| Compound | Space group | System | Theory | Calculated band gap Eg [eV] | experimental value |
|---|---|---|---|---|---|
| zinc-blende CdO | - | - | DFT-HSE06 | 1.0 | CdO (Fm-3m): optical gap = 2.3 eV (direct) |
| YIr₂B | P6₂22 | - | DFT-r2SCAN | 0.0 | - |
| lime (CaO) | - | sheared by +5.4% between the [110] and [001] axes | B3LYP | 5.5 | unstrained CaO (Fm-3m): band gap = 7.0 eV |
| TlScZr2Se6 | R-3 | - | DFT-HSE06 | 1.4 | - |
| Rb₂HgPo | Fm3̄m | - | DFT-HSE06 | 2.3 | - |
| SrMg₅Zn₁₂N₁₂ | P3̄1m | - | r2SCANh | 1.3 | - |
| CaHf₂TiN₄ | Imma | - | DFT-HSE06 | 0.0 | - |
| NaYZnCl₆ | P3̄1c | - | DFT-HSE06 | 6.0 | - |
| TiS₂ | Pbca | - | SCAN+rVV10 | 0.6 | TiS2 (C6 (CdI2 type), P-3m1): optical gap = 0.7 eV (298 K, near-stoichiometric, slightly Ti-rich) |
| Mg₃N₂ | R3̄c | +1% strain along [0001], no Poisson relaxation | DFT-HSE06 | 2.3 | unstrained Mg3N2 (anti-bixbyite, Ia-3): band gap = 2.8 eV |
| PtZn | I4₁/amd | - | DFT-r2SCAN | 0.0 | - |
| PtNO₂F₆ | Cmmm | under an applied pressure of 2 GPa | DFT-r2SCAN | 0.0 | - |